Within r²SCAN, for the best-conducting or the mean polarisation, orthorhombic YNiGeSi in Cmcm (remark: above a zero of ε1 at 1.19 eV that is too damped to count) is found to have a lowest plasmon energy for the electric field along the most conductive direction or averaged over directions of 16.73 eV.